First-principles data

AgZnMn4Se8 (F-43m), at 300 K by r²SCAN => frequency below which heat is carried in 100 nm grains (50%) 40 cm-1, frequency below which heat is carried in 100 nm grains (90%) 108 cm-1
Si/B-doped Al2O3 glass (12 cation % Si and 9 cation % B) by r2SCAN+rVV10 (remark: a learned potential made the glass) => density 3.031 g/cm³, Young's modulus 140.253 GPa, mean coordination of the cations 4.427, mean bond length 1.768 Å, formation energy -3.117 eV/atom